double perovskite WMgBa₂O₆ by r2SCAN -> magnetic moment 0.00 μB per formula unit
In₂AgPS₂ (I4̄m2) by r2SCAN+rVV10 -> magnetic moment 0.00 μB per formula unit
NpCsBr₆ (R3̄m) by r2SCAN+rVV10 -> magnetic moment 0.00 μB per formula unit
In₂K (Imma) by r2SCAN -> magnetic moment 0.00 μB per formula unit